- C3 Si6 Sn1 (Cm): DFT-PBEsol volume of the unit cell (20 atoms) 300.0 Å³, volume per atom 15.00 Å³
- Hf3 O8 Zr1 (Pmm2): DFT (LDA) conventional cell volume (12 atoms) 241.9 Å³